Simulation summary

| Compound | Space group | System | Theory | Remark | Result |
|---|---|---|---|---|---|
| spinel MgIn2Se4 | - | - | DFT-r2SCAN | - | average high-frequency dielectric constant 6.837; directionally averaged long-wavelength refractive index 2.615; birefringence (ne − no) 0.000 |
| Rb2LuInI6 | Fm-3m, No. 225 | - | HLE16 | - | average high-frequency dielectric constant 3.137; directionally averaged long-wavelength refractive index 1.771; birefringence (ne − no) 0.000 |
| ordered Zn0.25Cd0.75Te | P3m1, No. 156 | - | DFT-PBEsol | doubtful | average high-frequency dielectric constant 8.778; directionally averaged long-wavelength refractive index 2.963 |
| YInSe3 | P21/m | - | DFT-PBEsol | doubtful | average high-frequency dielectric constant 7.302; directionally averaged long-wavelength refractive index 2.702 |
| ZnTlAlSe3Te | P1, No. 1 | - | DFT-r2SCAN | doubtful | average high-frequency dielectric constant 8.928; directionally averaged long-wavelength refractive index 2.988 |
| LiAg2SbSe4 | P-42m, No. 111 | - | DFT-PBEsol | doubtful | average high-frequency dielectric constant 4.657; directionally averaged long-wavelength refractive index 2.158 |
| Li6Br2I3Cl | P1, No. 1 | - | DFT-PBEsol | - | average high-frequency dielectric constant 3.084; directionally averaged long-wavelength refractive index 1.756 |
| wurtz-stannite Cu2CdSiS4 | - | at 10 GPa | HLE16 | - | average high-frequency dielectric constant 5.342; directionally averaged long-wavelength refractive index 2.311 |
| Cs3TlF4 | R3m, No. 160 | - | DFT-PBEsol | - | average high-frequency dielectric constant 2.720; directionally averaged long-wavelength refractive index 1.649; birefringence (ne − no) 0.011 |
| K3HCl2 | P-3m1, No. 164 | in the unit cell of Rb3HCl2 | DFT (LDA) | - | average high-frequency dielectric constant 2.432; directionally averaged long-wavelength refractive index 1.560; birefringence (ne − no) -0.007 |
| Cs4AuCuAs2 | C2/m, No. 12 | +1.5% strain applied along the [100] axis | DFT-r2SCAN | doubtful | average high-frequency dielectric constant 6.311; directionally averaged long-wavelength refractive index 2.512 |
| CaZn2WO6 | R3 | - | GAM | - | average high-frequency dielectric constant 4.623; directionally averaged long-wavelength refractive index 2.150; birefringence (ne − no) -0.048 |
| YInNb2O8 | P2 | - | DFT-PBEsol | - | average high-frequency dielectric constant 5.121; directionally averaged long-wavelength refractive index 2.263 |
| Na2HOCl | P2_1/m, No. 11 | - | DFT-r2SCAN | - | average high-frequency dielectric constant 2.345; directionally averaged long-wavelength refractive index 1.531 |